First-principles data

## GdIrGe (Pnma, No. 62)
r2SCAN+rVV10 results
formation energy: -0.95 eV per atom

## V3O4 (P2/c, No. 13)
DFT (r2SCAN) results
formation energy: -2.51 eV per atom

## Li7Cu2N3 (R-3m, No. 166)
DFT (r2SCAN) results
formation energy: -0.40 eV per atom

## K4Pa3UN8 (R-3m, No. 166)
DFT (r2SCAN) results
formation energy: -1.37 eV per atom

## silver aluminum telluride (I-42d, No. 122)
r2SCAN+rVV10 results
formation energy: -0.40 eV per atom

## PdGa2F6 (Fm-3m, No. 225)
DFT (PBEsol) results
formation energy: -1.40 eV per atom

## CaScGa3 (Cmcm)
DFT (r2SCAN) results
formation energy: -0.58 eV per atom

## La7SbBr12 (R-3, No. 148)
r2SCAN+rVV10 results
formation energy: -1.96 eV per atom